Calculated properties

* rhombohedral Ca$_4$N$_2$HI (R$\bar{3}$m, #166): optB88-vdW unit cell volume (hexagonal axes) 466.2 Å³, number of formula units Z 3
* monoclinic Pd$_2$PtAu$_7$Ag (Cm, #8): EAM (force field) unit cell volume (Z = 2) 359.0 Å³
* rhombohedral AgHg$_4$Se$_5$ (R3m, #160): r2SCAN meta-GGA unit cell volume (hexagonal axes) 861.6 Å³, number of atoms in the cell 30, volume per atom 28.72 Å³
* orthorhombic In$_6$P$_2$AsSb$_3$ (Pmm2, #25): DFT (PBEsol) unit cell volume (Z = 1) 363.2 Å³, volume per atom 30.27 Å³
* NaSrFe2O6 (P4/mmm): r2SCAN meta-GGA unit cell volume 106.5 Å³, number of atoms in the cell 10
* monoclinic CaGe$_2$As$_2$ (C2/m, #12): r²SCAN+rVV10 unit cell volume 221.8 Å³, number of atoms in the cell 10
* monoclinic SrCaNp$_2$O$_8$ (C2/m, #12): r²SCAN+U unit cell volume 319.2 Å³, number of formula units Z 2
* Zn2Pb2SnS5 (R3m): DFT (PBEsol) unit cell volume (hexagonal axes) 636.1 Å³, number of formula units Z 3